Computed values

LiO2 (lithium oxide) in P21/c; DFT (r2SCAN); Fermi-level density of states 0.083 per eV per atom
MgCuP2O7 in P-1; DFT (r2SCAN); average vibrational frequency of the copper atoms 193 cm^-1; average vibrational frequency of the magnesium atoms 312 cm^-1; average vibrational frequency of the phosphorus atoms 646 cm^-1; average vibrational frequency of the oxygen atoms 533 cm^-1